First-principles data

compound; space group; method; remark; result
alpha-ZrNI; Pmmn, #59; HSE06+D3; -; "unit cell volume 138.6 Å³; number of atoms in the cell 6; volume per atom 23.10 Å³"
Ag1 Cs1 F4 Rb2; Imm2, #44; DFT (PBEsol); -; "unit cell volume 344.4 Å³; number of atoms in the cell 16; volume per atom 21.53 Å³"
Y2NiRhSi2; Pmc21; DFT (r2SCAN); -; unit cell volume (12 atoms) 210.5 Å³
NiSi2; Fm-3m; LAK; -; "unit cell volume 159.3 Å³; number of atoms in the cell 12; volume per atom 13.27 Å³"
Hf3Zn; Pm-3m; WC; -; "unit cell volume (Z = 1) 76.81 Å³; volume per atom 19.20 Å³"
(H3O)Ge2HBr2; P3m1; r²SCAN+rVV10; -; "unit cell volume 160.7 Å³; number of formula units Z 1"
Al4 Gd1 Lu1 Sc2; P4/mmm, #123; DFT (r2SCAN); -; unit cell volume (Z = 1) 166.8 Å³
Au1 Cu1 Sn1; I4/mmm, #139; PBEsol+D3(BJ); -; unit cell volume (Z = 4) 203.8 Å³
As6 Ga1 In5; P31m, #157; DFT (PBEsol); -; "unit cell volume 326.2 Å³; number of formula units Z 1"
C; R-3, #148; DFT (r2SCAN); -; "unit cell volume (hexagonal axes, 24 atoms) 135.3 Å³; volume per atom 5.638 Å³"
Pd1 S1; P42/mmc, #131; DFT (PBEsol); -; "unit cell volume (Z = 2) 73.86 Å³; volume per atom 18.47 Å³"
zinc-blende GaP; F-43m, #216; DFT (LDA); -; "unit cell volume (Z = 4) 156.8 Å³; volume per atom 19.60 Å³"
galena (PbS); -; DFT (PBE); -; "unit cell volume 216.0 Å³; number of atoms in the cell 8; volume per atom 27.00 Å³"
Ba1 O3 Pt1 Sr1; C2/m, #12; DFT (PBEsol); -; "unit cell volume 384.7 Å³; number of atoms in the cell 24; volume per atom 16.03 Å³"
Cd1 O2 Sn1; P4mm, #99; r²SCAN+rVV10; -; "unit cell volume 206.1 Å³; number of atoms in the cell 12"
Gd3TiO6; I-4m2; r²SCAN+U; -; unit cell volume (Z = 4) 552.4 Å³
PbNi3Sn4O12; Im-3; PBE+U; -; "unit cell volume 480.4 Å³; number of formula units Z 2; volume per atom 12.01 Å³"
Si10 V1 W4; Fmmm, #69; DFT (r2SCAN); -; unit cell volume (Z = 4) 795.5 Å³
Bi1 O4 V1; P21/m, #11; DFT (r2SCAN); -; unit cell volume (Z = 2) 180.7 Å³
Cu1 Nb1 Ni6; Cmmm, #65; AM05; -; unit cell volume (16 atoms) 180.7 Å³
Y2CuTe; Cmcm; DFT (r2SCAN); -; "unit cell volume (Z = 4) 408.7 Å³; volume per atom 25.55 Å³"
chalcopyrite AgGaSe2; I-42d, #122; PBE+D3; -; "unit cell volume (Z = 4) 394.6 Å³; volume per atom 24.66 Å³"
Se2 Si1; P3121, #152; DFT (PBEsol); -; "unit cell volume 221.9 Å³; number of formula units Z 3; volume per atom 24.66 Å³"
YFeC2; Amm2; HSE03; doubtful; "unit cell volume 100.2 Å³; number of formula units Z 2"